{"compound": "Zn2DyGdAs2O2", "space_group": "P4mm", "method": "DFT (r2SCAN)", "ΔEf [eV per atom]": -2.0}
{"compound": "AuLa2", "space_group": "Immm", "method": "DFT (r2SCAN)", "ΔEf [eV per atom]": -0.5}